DFT results

| Formula | Symmetry | Functional | Mean phonon frequency (Ca) [cm-1] | Mean phonon frequency (Mg) [cm-1] | Mean phonon frequency (Sb) [cm-1] |
|---|---|---|---|---|---|
| Ca2MgSb2 | Cmc21 | r²SCAN+rVV10 | 152 | 227 | 101 |